Computed values

Task: estimate the r²SCAN with HSE06 band edges result for lanthanum replacing barium in orthorhombic BaSi6ON8 [Imm2] (in the growth that favours it most) (remark: further charges may be stable).
Answer: formation energy (charge +1, Fermi level at VBM) -2.08 eV

Task: estimate the r²SCAN with HSE06 band edges result for fluorine replacing oxygen in monoclinic Bi10O12(SeO4)3 [C2] (site 4c at 0.22 0.28 0.31, in equilibrium with the phases into which the crystal would decompose).
Answer: formation energy (charge +1, Fermi level at VBM) -1.39 eV, formation energy (charge 0, Fermi level at VBM) 1.19 eV and formation energy (charge -1, Fermi level at VBM) 2.19 eV

Q: What does r²SCAN+rVV10 with HSE06 band edges give for an aluminum monovacancy in monoclinic Cu2Al2Te3S [C2] (in the growth that favours it most) (remark: further charges may be stable)?
A: The formation energy (charge -2, Fermi level at VBM) is 3.79 eV and the formation energy (charge -3, Fermi level at VBM) is 4.72 eV.

Q: What does r²SCAN with HSE06 band edges give for fluorine replacing sulfur in orthorhombic Mg2ZnSe2S [Cmc21] (in the growth that favours it most)?
A: The formation energy (charge +1, Fermi level at VBM) is -0.68 eV and the formation energy (charge -1, Fermi level at VBM) is 4.65 eV.

Q: What does r²SCAN with HSE06 band edges give for magnesium replacing copper in tetragonal barium copper sulfur fluoride [P4/nmm] (in the growth that favours it most)?
A: The formation energy (charge +1, Fermi level at VBM) is 0.47 eV and the formation energy (charge -1, Fermi level at VBM) is 5.55 eV.

Q: What does r²SCAN with HSE06 band edges give for a gold monovacancy in tetragonal BaSr4Au2O8 [I4/mmm] (in the growth that favours it most)?
A: The formation energy (charge +3, Fermi level at VBM) is 2.02 eV, the formation energy (charge +2, Fermi level at VBM) is 2.23 eV, the formation energy (charge +1, Fermi level at VBM) is 3.50 eV, the formation energy (charge 0, Fermi level at VBM) is 4.34 eV, the formation energy (charge -1, Fermi level at VBM) is 5.86 eV and the formation energy (charge -2, Fermi level at VBM) is 7.45 eV.

Q: What does r²SCAN with HSE06 band edges give for a titanium monovacancy in monoclinic bismuth titanate (site 2a at 0.58 0.25 0.36, in the growth that favours it most)?
A: The formation energy (charge +2, Fermi level at VBM) is 3.41 eV, the formation energy (charge +1, Fermi level at VBM) is 3.99 eV, the formation energy (charge 0, Fermi level at VBM) is 4.62 eV and the formation energy (charge -4, Fermi level at VBM) is 9.31 eV.

Task: estimate the r²SCAN with HSE06 band edges result for antisite silver on the gold sublattice in hexagonal AgAuIn2O4 [P-6m2] (in equilibrium with the phases into which the crystal would decompose) (remark: Its formation energy is below zero at every Fermi level, so either the crystal takes up this defect in bulk, or a competing phase that would limit it isn't listed).
Answer: formation energy (charge +1, Fermi level at VBM) 0.12 eV and formation energy (charge 0, Fermi level at VBM) -0.31 eV